Computed values

crystal  space group  method  result
Sc3Cu2Al7  R-3m  r²SCAN  unit cell volume (hexagonal axes) 603.0 Å³; number of formula units Z 3
ordered Sn$_3$P$_{0.5}$As$_{1.5}$  R$\bar{3}$m  GGA-PBE  volume of the conventional unit cell (hexagonal axes, 30 atoms) 927.3 Å³
CsFeF$_5$  Immm  r2SCAN+U  unit-cell volume 233.9 Å³; number of atoms in the cell 14
Mn$_5$Co$_4$Pt  P4/mmm  GGA-PBEsol  volume of the conventional unit cell 117.9 Å³; number of formula units Z 1
B$_4$O$_5$S  C2  GGA-PBE  cell volume 1069 Å³; number of formula units Z 4
Ru$_{11}$Ni  P$\bar{6}$m2  GGA-PBE  unit-cell volume 162.8 Å³; number of atoms in the cell 12
BaAc$_2$PtO$_5$  C2/m  r²SCAN  volume of the unit cell (Z = 2) 325.4 Å³
Pt2Mo-type MoNi$_2$  -  PET-MAD-S 1.6 (machine-learned potential)  conventional cell volume (Z = 2) 72.28 Å³
Ta$_3$SeS$_8$  P2$_1$/m  vdW-DF-cx  cell volume 436.6 Å³; number of formula units Z 2; volume per atom 18.19 Å³
ScYO$_3$  P3m1  SevenNet-l3i5 (machine-learned potential)  cell volume V 63.39 Å³; number of atoms in the cell 5; volume per atom 12.68 Å³
CdSn$_5$S$_6$  Pm  r2SCAN+rVV10  unit-cell volume (12 atoms) 284.0 Å³
AuIrS$_2$  P6$_3$/mmc  r²SCAN  cell volume (8 atoms) 153.8 Å³; volume per atom 19.22 Å³